Calculations on a N dopant on a Se site in ZnInAl₂AsSe₄ in C2, No. 5 with r2SCAN+rVV10, against HSE06's band edges yield a depth of the defect's deepest level from the nearer band edge of 0.61 eV and a nitrogen acceptor ionization energy of 0.61 eV.